First-principles data

## Ra2CmOsO6 (Fm-3m)
r²SCAN shifted to the HSE06 gap results
absorption coefficient at 589 nm from direct transitions: 0.00 per μm
ideal solar cell efficiency for a 0.5 μm thick absorber with direct absorption only: 7.5 %

## cubic Cu2S (Pn-3m)
r²SCAN shifted to the HSE06 gap results
absorption coefficient at 589 nm from direct transitions: 0.00 per μm
ideal solar cell efficiency for a 0.5 μm thick absorber with direct absorption only: 9.7 %